DFT results

r2SCAN with HSE06 band edges gives a Ga interstitial (Ga$_{i}$) in Sr$_{3}$Ga$_{2}$O$_{6}$ in I4/mmm (remark: further charges may be stable) a (3+/1+) transition level above the valence band of 2.53 eV.

r2SCAN+rVV10 with HSE06 band edges predicts that I-42d AgInS2(110) on I-42d ZnSiAs2(110) (remark: not checked against measurements) has a band offset VBM(AgInS$_{2}$) − VBM(ZnSiAs$_{2}$) of -0.84 eV and a band offset CBM(AgInS$_{2}$) − CBM(ZnSiAs$_{2}$) of -1.08 eV.

r²SCAN predicts that LaZnBiO in P4/nmm has an average Bader volume of La of 21.0 Å³, an average Bader volume of Zn of 17.0 Å³, an average Bader volume of Bi of 37.3 Å³ and an average Bader volume of O of 14.2 Å³.

MACE-MPA-0 (machine-learned potential) gives Y$_{4}$AsSb$_{3}$ in Cmmm a frequency of the lowest Γ-point optical mode (negative values denote imaginary frequencies) of 64.50 cm^-1.

r²SCAN predicts that MgPd$_{5}$ in C2/m has an elastic tensor component C$_{11}$ of 237 GPa, an elastic tensor component C$_{12}$ of 126 GPa, an elastic tensor component C$_{13}$ of 110 GPa, an elastic tensor component C$_{22}$ of 237 GPa, an elastic tensor component C$_{23}$ of 108 GPa and an elastic tensor component C$_{33}$ of 255 GPa.

r2SCAN+rVV10 gives LiAg$_{2}$RhBr$_{6}$ in R3 an average Bader volume of Li of 3.9 Å³, an average Bader volume of Ag of 19.7 Å³, an average Bader volume of Rh of 14.7 Å³ and an average Bader volume of Br of 32.0 Å³.

r²SCAN predicts that a (0 1 0) slab of TiCuIn in Cmcm (TiIn termination above Cu) has a surface relaxation Δz of the outer In atoms (relative to the slab center, outward positive) of 0.16 Å and a surface relaxation Δz of the outer Ti atoms (relative to the slab center, outward positive) of -0.10 Å.

r²SCAN gives the (221) surface of B2 MgAu in Pm-3m a surface formation energy of 1.03 J/m^2.

r²SCAN predicts that Rb$_{2}$MgCdF$_{6}$ in Fm$\bar{3}$m has an E$_{hull}$ of 0.0 meV/atom, a crystal binding energy relative to isolated atoms of 4.09 eV/atom and a ρ of 4.65 g/cc.

r2SCAN and r2SCAN+rVV10 gives Zn$_{2}$GeTe$_{4}$ in I$\bar{4}$2m a n (E ⊥ c) of 3.066 and a refractive index n$_{c}$ (E ∥ c) of 3.138.

PBEsol gives ordered Rb$_{0.25}$K$_{0.75}$I in Cmmm (using the RbTl$_{3}$I$_{4}$ cell parameters) a bulk modulus K of 15 GPa.

r²SCAN predicts that Sr3Ni3Ga4 in R3m has a bulk modulus K of 65 GPa.

r²SCAN predicts that interstitial Cu (Cu$_{i}$) in amorphous O-Hf-Si-N (18.2 at.% Hf, 18.2 at.% Si and 18.2 at.% N, balance O) (mean over sites) (remark: the same calculation in HSE06 failed its lab check in oxides; a learned potential made the glass) has a (3+/2+) triple donor level above the valence band of -0.05 eV, a (2+/1+) double donor level above the valence band of 0.38 eV, a (1+/0) donor level above the valence band of 2.69 eV, a (0/1−) acceptor level above the valence band of 2.44 eV, a (3+/1+) transition level above the valence band of 0.17 eV and a (1+/1−) transition level above the valence band of 2.57 eV.

PET-MAD-S 1.6 (machine-learned potential) predicts that Hf$_{2}$ZrSeS$_{5}$ in Cm has an average volume per atom of 23.2 Å3/atom.

r²SCAN predicts that SrZr$_{2}$N$_{3}$ in Immm has an unscreened Drude plasma energy of 3.06 eV, a minimum unscreened ħω_p over polarizations of 2.54 eV, a lowest plasmon frequency of 12.86 eV, an opaque-surface solar absorptance α$_{sol}$ of 70 %, a daylight transmittance of a 10 nm film of 69 % and a width of the energy range where the principal components of Re ε differ in sign of 0.00 eV.

r²SCAN gives CsTaF$_{3}$ in Pm$\bar{3}$m a ρ of 7.460 g/cc, a mean distance to the closest neighbouring atom of 2.357 Å, a unit cell dimension a of 4.354 Å and a ⟨d⟩ from the Ta site to its 6 NNs of 2.177 Å.

r²SCAN predicts that a (10$\bar{1}$1) slab of HfO in P$\bar{6}$2m has an E$_{vac}$ − E$_{F}$ of 3.24 eV.

r2SCAN+rVV10 and r2SCAN gives C$_{6}$H$_{12}$MgO$_{14}$P$_{2}$ in P$\bar{1}$ a frequency ω of the strongest infrared-active mode of 2961 cm^-1, an infrared intensity I$_{IR}$ of the strongest IR-active phonon of 6331 km/mol, a combined IR intensity of all vibrational modes of 28619 km/mol and a highest polar LO phonon frequency of 3667 cm^-1.

r²SCAN gives a (1 1 $\bar{1}$) slab of Y$_{2}$Rh$_{2}$Si in C2/c a surface formation energy of 1.34 J/m^2.

r2SCAN+rVV10 predicts that C$_{8}$H$_{6}$Br$_{2}$HgN$_{4}$ in P2$_{1}$/c has a b-axis electron effective mass of 1.6 m0 and an electron effective mass along [101] of 4.5 m0.

r²SCAN predicts that calcite-type InBO$_{3}$ in R$\bar{3}$c (at 600 K) has a median mean free path of heat-carrying phonons of 23 nm, a median velocity of the phonons responsible for heat conduction of 3.3 km s⁻¹ and a median phonon lifetime (heat-carrying modes) of 5.7 ps.

HSE06 predicts that the O(1s) photoemission peak of In$_{7}$GaO$_{12}$ in C2/c has a binding energy relative to the valence band maximum of 526.50 eV.

r²SCAN predicts that In$_{8}$Bi$_{2}$AsP$_{3}$ in Pm has an average volume per atom of 25.2 Å3/atom.

r2SCAN+rVV10 gives Y$_{2}$S in P$\bar{3}$m1 an electron population outside the atomic regions per formula unit of 0.06.

r2SCAN+rVV10 predicts that Pnma BeAl2O4(100) on P212121 BaSiO3(001) has an ideal work of separation of 2.57 J/m^2, a d$_{min}$ (film–substrate) of 1.76 Å and an interface dipole of 1.77 eV.

r²SCAN predicts that CaAu$_{3}$Si$_{2}$ in C2/m has a Re ε$_{r}$ at 633 nm wavelength of -5.4 and an imaginary part of the dielectric function at 633 nm of 15.

r²SCAN gives ThCu$_{5}$Sn in Pnma a D(E$_{F}$) with spin-orbit interaction of 0.29 per eV per atom.

HSE06 predicts that Sn$_{3}$Bi$_{2}$As$_{6}$ in R3m has a calculated E$_{g}$ of 0.00 eV.

HSE06 predicts that Mg on Bi's site in rhombohedral Bi2Se3 in R-3m has a (0/1−) acceptor level above the valence band of 0.00 eV and a (0/1−) acceptor level below the conduction band of 0.79 eV.

r2SCAN+rVV10 predicts that Cs2MgGeS4 in Fddd has a m$_{e}$* of 0.97 m0.

r²SCAN predicts that Zr2Ti4N3S3 in C2/c has an average Bader volume of Zr of 12.1 Å³, an average Bader volume of Ti of 9.2 Å³, an average Bader volume of N of 12.3 Å³ and an average Bader volume of S of 20.0 Å³.

r2SCAN with HSE06 band edges predicts that a Cl-on-O substitution (Cl$_{O}$) in CaSnO$_{3}$ in R$\bar{3}$ (in the growth that favours it most) (remark: further charges may be stable) has a formation energy (charge -1, Fermi level at VBM) of 8.26 eV.